DFT results

Task: estimate the DFT-r2SCAN result for tetragonal AgAlGeS$_{4}$ (I-4) (at 600 K).
Answer: median free path (heat carriers) 27 nm, median speed (heat carriers) 2.1 km/s and median lifetime (heat carriers) 11 ps

Q: What does r2SCAN+U give for CuMg14CoO16 (Pmmm)?
A: The largest spin moment within a sphere is 2.55 μB.

Q: What does DD-r2SCANH give for dimorphite (As$_{4}$S$_{3}$) (+1% biaxial strain in the (001) plane, other dimensions held)?
A: The computed smallest direct gap is 3.642 eV.

Task: estimate the r2SCAN+rVV10 result for orthorhombic AlInN$_{2}$(010) [wurtzite (10-10)] on top of orthorhombic SrH$_{2}$(001).
Answer: work of separation 1.44 J/m², shortest distance across 1.84 Å and interface dipole 1.68 eV

Task: estimate the r2SCAN+rVV10 result for amorphous As5Te58S37 (remark: a learned potential made the glass).
Answer: harmonic heat capacity (100 K) 0.201 J/(g K), harmonic heat capacity (150 K) 0.232 J/(g K), harmonic heat capacity (200 K) 0.249 J/(g K), harmonic heat capacity (250 K) 0.258 J/(g K), harmonic heat capacity (300 K) 0.263 J/(g K) and harmonic heat capacity (400 K) 0.269 J/(g K)

Task: estimate the r2SCAN+rVV10 with HSE06 band edges result for a body-centered cubic Mo(100)/t-ZrO$_{2}$(001) stack, coincidence cell 2 (remark: this method failed a lab check: a barrier's change between two metals on one substrate).
Answer: electron barrier 1.24 eV and hole barrier 4.45 eV

Task: estimate the r2SCAN+U+rVV10 result for monoclinic Ti$_{2}$Te$_{2}$O$_{5}$F$_{5}$ (P2$_{1}$/m).
Answer: energy above hull 50 meV/atom, density 4.46 g/cm³ and formation energy with spin-orbit coupling -2.534 eV/atom

Task: estimate the DFT-r2SCAN result for zirconium on the gallium site adjacent to carbon on the oxygen site in β-Ga$_{2}$O$_{3}$ (remark: C_O–Zr_Ga(+4) has rearranged away from the named sites; C_O–Zr_Ga(+4) may not be converged).
Answer: metastable transition level above valence band (+4/+3) 1.32 eV

Q: What does HISS give for rhombohedral Cu$_{3}$S$_{2}$ (R32) (remark: without LO-TO splitting)?
A: The highest zone-center phonon frequency is 302 cm⁻¹.

Task: estimate the r2SCAN with spin–orbit coupling result for tetragonal Mn$_{2}$CoPt$_{9}$ (P4/mmm).
Answer: spin magnetisation 0.82 T

Task: estimate the DFT-r2SCAN result for tetragonal Hf$_{2}$Ge (I4/mcm).
Answer: formation energy -0.72 eV per atom

Q: What does DFT-r2SCAN give for La3Ni2Si4 (C2/m)?
A: The states at the Fermi level is 0.51 per eV per atom.

Q: What does r2SCAN+U+rVV10 give for CsHg2TiI8 (P-1)?
A: The field gradient Vzz (Cs) is -6.71 ×10²¹ V/m², the field gradient's asymmetry (Cs) is 0.40, the quadrupole coupling size (Cs) is 0.556 MHz, the highest NQR line (Cs) is 0.117 MHz, the field gradient Vzz (Ti) is 3.77 ×10²¹ V/m² and the field gradient's asymmetry (Ti) is 0.10.

Q: What does PET-MAD-S 1.6 (machine-learned potential) give for tetragonal Al$_{5}$P$_{2}$AsBi$_{2}$ (I-4m2)?
A: The lowest optical phonon at the zone centre (negative if imaginary) is 42.66 cm⁻¹.

Task: estimate the DFT-r2SCAN result for orthorhombic Sc$_{3}$Ag$_{4}$Zn$_{4}$ (Immm).
Answer: volume 17.8 Å³ per atom

Q: What does DFT-r2SCAN give for tetragonal ScHfPd$_{2}$ (P4/mmm)?
A: The states at the Fermi level is 0.79 per eV per atom.